Within DFT (LDA), C15 NbCr2 (space group Fd-3m) is found to have a formation energy from the elements of 0.0 eV per atom. Measurements on it find a formation enthalpy of -20.9 kJ/mol (cubic, 298 K).